r2SCAN meta-GGA gives NbRh on Ge(001) a γ_int of 0.55 J/m2.

r2SCAN meta-GGA predicts that a PdGa₅/Si(001) Schottky junction has a γ_int of 0.65 J/m2.

r2SCAN meta-GGA gives a Ta₂Si/AlN(101̄0) Schottky junction a γ_int of 2.87 J/m2.

r2SCAN meta-GGA gives a MgB₂/ZnO(0001) Schottky junction a γ_int of -2.50 J/m2.

r2SCAN meta-GGA gives an Ir₂Si/Si(110) Schottky junction a γ_int of -0.158 J/m2.

r2SCAN meta-GGA predicts that a V₂AlC/AlGaN₂(101̄0) Schottky junction has a γ_int of 0.27 J/m2.

r2SCAN meta-GGA predicts that a Ta₂Si/Si(001) Schottky junction, with segregated N has a γ_int of 1.14 J/m2.

r2SCAN meta-GGA gives an Y₃Si₅/H-terminated diamond(111) Schottky junction a γ_int of 0.42 J/m2.

r2SCAN meta-GGA gives a CoAl/β-Ga₂O₃(100) Schottky junction a γ_int of -1.40 J/m2.

r2SCAN meta-GGA predicts that YSi on CdTe(001) has a γ_int of -0.08 J/m2.

r2SCAN meta-GGA gives Mg2Er on AlGaSb2(001) a γ_int of -0.66 J/m2.

r2SCAN meta-GGA gives Lu on BAs(110) a γ_int of -2.27 J/m2.

r2SCAN meta-GGA predicts that a Pt₃Sn/6H-SiC(0001) Schottky junction has a γ_int of -0.14 J/m2.

r2SCAN meta-GGA gives an Y₂Au/Ge(111) Schottky junction a γ_int of -1.54 J/m2.

r2SCAN meta-GGA gives α-FeSi2 on AlGaSb2(001) a γ_int of 1.47 J/m2.

r2SCAN meta-GGA gives an YGa₂/InGaP₂(001) Schottky junction a γ_int of -0.24 J/m2.